Computed values

Sr2CdO3 (P-3m1) / LAK / unit cell volume (Z = 1): 97.11 Å³
AuAg7Hf2 (#38) / SOGGA / volume of the unit cell (Z = 2): 346.9 Å³
tetragonal TlS (#140) / DFT (LDA) / cell volume V: 391.4 Å³ / number of atoms in the cell: 16
kotulskite (PdTe) (P63/mmc) / DFT-r2SCAN / cell volume V: 86.95 Å³ / number of atoms in the cell: 4
Al3PAsSb (#156) / DFT-PBE / unit cell volume (6 atoms): 148.0 Å³
PdCo (#62) / DFT-r2SCAN / unit cell volume: 104.9 Å³ / number of formula units Z: 4 / volume per atom: 13.11 Å³
Na2Te (Fm-3m) / DFT-r2SCAN / cell volume V: 384.8 Å³ / number of formula units Z: 4
S (#152) / DFT (LDA) (remark: doubtful: it relaxed to a cell whose proportions differ from the given one's by over 8%) / unit cell volume (3 atoms): 58.96 Å³ / volume per atom: 19.65 Å³
ZnBeS2 (#122) / r²SCAN-L / cell volume (16 atoms): 268.8 Å³ / volume per atom: 16.80 Å³
Zr4N5 (#12) / DFT-r2SCAN / unit cell volume (18 atoms): 237.8 Å³
NiCrMo (#74) / DFT-PBEsol / volume of the conventional unit cell: 146.6 Å³ / number of formula units Z: 4
NiRuNbW (#2) / DFT-HSE06 / unit-cell volume: 56.71 Å³ / number of formula units Z: 1 / volume per atom: 14.18 Å³
β-Mg2P2O7 / DFT-r2SCAN / volume of the unit cell: 233.4 Å³ / number of formula units Z: 2
W4Ta (#12) / DFT (LDA) / cell volume: 157.3 Å³ / number of atoms in the cell: 10
Pt3Rb2S4 (#69) / SevenNet-0 (machine-learned potential) / volume of the conventional unit cell (Z = 4): 971.3 Å³
NiMnB2O6 (#148) / r²SCAN+U / unit cell volume (hexagonal axes): 256.8 Å³ / number of formula units Z: 3